DFT results

Task: estimate the PET-OMAD, harmonic (on a structure that the potential relaxed and DFT didn't) result for GeInKTe4 (I222, orthorhombic) (element: In).
Answer: ratio of the lowest phonon gap's upper edge to its lower (1 if there is no gap) by a learned potential 1.06, zero-point energy by a learned potential 19.4 meV per atom, vibrational entropy at 298 K by a learned potential 336.7 J/(mol K), harmonic heat capacity at 298 K by a learned potential 169.4 J/(mol K), mean frequency of In's vibrations by a learned potential 113 cm⁻¹ and root-mean-square displacement of In along one axis at 298 K by a learned potential 0.173 Å

Task: estimate the self-consistent phonons (a learned potential corrected by r2SCAN+rVV10, on DFT's structure as the potential relaxed it when warm) result for RbRhTe2 (R-3m, rhombohedral) (temperature: 300).
Answer: vibrational free energy at 300 K by SCPH in a potential corrected to r2SCAN -48.5 meV per atom, vibrational entropy at 300 K by SCPH in a potential corrected to r2SCAN 164.8 J/(mol K) and temperature from which it is stable by SCPH in a potential corrected to r2SCAN 0.0 K

Q: What does PBEsol give for breithauptite (nickel antimonide) (NiSb)?
A: The lowest optical phonon at the zone centre (negative if imaginary) is 133.3 cm⁻¹, the mean linear thermal expansion coefficient at 300 K is 12.04 10⁻⁶/K, the thermal expansion coefficient across the c axis at 300 K is 11.61 10⁻⁶/K, the thermal expansion coefficient along the c axis at 300 K is 12.89 10⁻⁶/K, the mean Grüneisen parameter at 300 K is 1.960 and the heat capacity at constant pressure at 300 K is 49.24 J/(mol K).
Experimentally, it has a heat capacity of 49.7 J/(mol K) (B8, 298 K).

Q: What does PET-OMAD-S (machine-learned potential) give for InGaN2 (R-3m)?
A: The lowest optical phonon at the zone centre (negative if imaginary) is 129.5 cm⁻¹, the mean linear thermal expansion coefficient at 300 K is 13.38 10⁻⁶/K, the thermal expansion coefficient across the c axis at 300 K is 17.27 10⁻⁶/K, the thermal expansion coefficient along the c axis at 300 K is 5.604 10⁻⁶/K, the mean Grüneisen parameter at 300 K is 2.471 and the heat capacity at constant pressure at 300 K is 86.36 J/(mol K).